cubic AlInNb6 [Pm-3, No. 200] was studied in r²SCAN, where its unit cell volume (8 atoms) equals 144.3 Å³.
tetragonal BNi2 [I4/mcm, No. 140] was studied in r²SCAN, where its unit cell volume equals 102.4 Å³ and its number of atoms in the cell equals 12.
Within HSE06+D3(BJ), orthorhombic CuS [Pmmn, No. 59] is found to have a unit cell volume (Z = 2) of 62.61 Å³ and a volume per atom of 15.65 Å³.
Within r²SCAN, orthorhombic CaGa3LaO7 [Cmm2, No. 35] is found to have a unit cell volume (48 atoms) of 665.8 Å³.
tetragonal CrLiO4Pt2 [P4/nmm, No. 129] was studied in PBE+U, where its unit cell volume (16 atoms) equals 204.6 Å³.
Within r²SCAN, rhombohedral Co4Fe3 [R3m, No. 160] is found to have a unit cell volume (hexagonal axes) of 237.7 Å³ and a number of atoms in the cell of 21.
Within GGA-PBE, GaBAs2 [P-4m2] is found to have a unit cell volume of 73.92 Å³, a number of atoms in the cell of 4 and a volume per atom of 18.48 Å³.
Within PET-OMAD-S (machine-learned potential), vacancy-ordered double perovskite Br6Cs2Te is found to have a unit cell volume (Z = 4) of 1290 Å³.
Within r²SCAN, Cu2HgTe2 [Pmmn] is found to have a unit cell volume of 222.9 Å³, a number of atoms in the cell of 10 and a volume per atom of 22.29 Å³.
Within WC, tetragonal CoIn4 [I4/mmm, No. 139] is found to have a unit cell volume of 215.5 Å³ and a number of atoms in the cell of 10.
Within r²SCAN, beta-NV2 [P-31m, No. 162] is found to have a unit cell volume of 92.97 Å³ and a number of atoms in the cell of 9.
Within r²SCAN, Ta4BTe8 [Pbam] is found to have a unit cell volume of 721.0 Å³ and a number of formula units Z of 2.
Within GGA-PBE, cubic Nb3Sn is found to have a unit cell volume of 150.3 Å³, a number of atoms in the cell of 8 and a volume per atom of 18.78 Å³.
Within r2SCAN+U, cubic CrEu2O6Ta [Fm-3m, No. 225] is found to have a unit cell volume (Z = 4) of 490.4 Å³ and a volume per atom of 12.26 Å³.
C7H7Cl2NO2S [P-1] was studied in r2SCAN+rVV10, where its unit cell volume equals 443.2 Å³ and its number of atoms in the cell equals 40.
Within SevenNet-l3i5+D3(BJ) (machine-learned potential), BaTiO3 [Amm2] is found to have a unit cell volume of 131.4 Å³ and a number of formula units Z of 2.
Sr3Hg6Cd5Te2 [R-3m] was studied in r2SCAN+rVV10, where its unit cell volume (hexagonal axes, 48 atoms) equals 1307 Å³.
tetragonal Au3Mn2 [I4/mmm, No. 139] was studied in MACE-MPA-0 (machine-learned potential), where its unit cell volume equals 170.5 Å³ and its number of atoms in the cell equals 10.
Nb4Se5STe2 [P1] was studied in r2SCAN+D3(BJ), where its unit cell volume (12 atoms) equals 278.3 Å³.
triclinic C13H11ClO4 [P-1, No. 2] was studied in r2SCAN+rVV10, where its unit cell volume equals 560.9 Å³ and its number of atoms in the cell equals 58.
Within r²SCAN, monoclinic Ga3Sr6Zn [P21/m, No. 11] is found to have a unit cell volume of 717.6 Å³ and a number of formula units Z of 2.
SmNbO4 [C2/c] was studied in r²SCAN, where its unit cell volume equals 308.9 Å³, its number of atoms in the cell equals 24 and its volume per atom equals 12.87 Å³.
rhombohedral LiLuS2 [R-3m, No. 166] was studied in GGA-PBEsol, where its unit cell volume (hexagonal axes, 12 atoms) equals 224.4 Å³.
hexagonal Co3Hf2Mn [P63/mmc, No. 194] was studied in GGA-PBEsol (remark: not the ground state), where its unit cell volume equals 156.2 Å³ and its number of formula units Z equals 2.